1. LaCr(PO4)2 [#147]: r2SCAN+U Curie Weiss temperature 0.53 K
2. InCrS3 [#36]: r2SCAN+rVV10 Curie Weiss temperature 88 K